PBEsol predicts that GeS₂ (I-42d) has a volume of the unit cell (12 atoms) of 280.2 Å³ and a volume per atom of 23.35 Å³. PET-OMat-S (machine-learned potential) predicts that LiH (R3m) has a cell volume (hexagonal axes) of 98.45 Å³ and a number of formula units Z of 6. PET-OMat-S (machine-learned potential) gives Cd₂MgZn₅Te₈ (Cm) a cell volume V of 1016 Å³ and a number of formula units Z of 2. r2SCAN gives Ca₂Ag₁₅In₂ (R-3m) a conventional cell volume (hexagonal axes, Z = 3) of 1142 Å³. r²SCAN+rVV10 gives VZn3Pt5 (Imm2) (remark: doubtful: the cells may be in different spin or electronic states, so their differences needn't come from the stated change) a volume of the conventional unit cell of 258.0 Å³, a number of atoms in the cell of 18 and a volume per atom of 14.33 Å³. WC gives YSb₂O₄Cl (P4/mmm) a unit cell volume of 121.2 Å³, a number of formula units Z of 1 and a volume per atom of 15.15 Å³. r2SCAN gives Al₅P₄As (Cm) a volume of the unit cell of 419.9 Å³ and a number of formula units Z of 2. r2SCAN gives HfRh2 (Pnma) a unit cell volume (Z = 4) of 189.7 Å³.